Q: What does optB88-vdW give for brucite MDH?
A: The calculated band gap is 4.45 eV.